compound & space group & system & method & remark & result \\
\hline
CuNbO3 & P21/c & - & r2SCAN meta-GGA & - & bulk modulus of elasticity 180 GPa \\
Nb–GaSb(110) interface & - & - & r²SCAN with HSE06 band edges & this method failed a lab check: a barrier's change between two contacts on one III–V crystal; this method failed a lab check: a barrier's change between two nitrides or other such compounds on Si or Ge & electron injection barrier 0.23 eV; hole injection barrier 0.30 eV \\
La6OsO12 & #148 & - & r2SCAN meta-GGA & - & EFG V_zz (La) -20.6 ×10²¹ V/m²; η_Q(La) 0.61; size of the La NMR quadrupolar coupling C_Q 103 MHz; highest nuclear quadrupole resonance frequency of lanthanum 21.1 MHz \\
KCaNpCl6 & #163 & - & r²SCAN+rVV10 & - & calculated band gap 1.92 eV \\
monoclinic TaTe2(20-1) on top of tetragonal TeO2(100) & - & - & r²SCAN+rVV10 with HSE06 band edges & this method failed a lab check: a barrier's change between two metals on one substrate & electron injection barrier 2.57 eV; hole injection barrier 1.56 eV \\
LaRh2Cu4 & I4/mmm & - & r2SCAN meta-GGA & - & small-sphere absorption in water over the 400–700 nm range 17 μm²/μm³; small-sphere absorption in water over the 700–1350 nm range 4.8 μm²/μm³ \\
Li3Zn4NbS8 & #81 & (110)-oriented surface & r2SCAN meta-GGA & may be polar & surface energy γ 0.58 J/m2 \\
sodium cerium molybdate & #82 & - & r²SCAN+U & - & convex hull distance ΔE_hull 0.0 meV/atom; density ρ 4.91 g/cm³ \\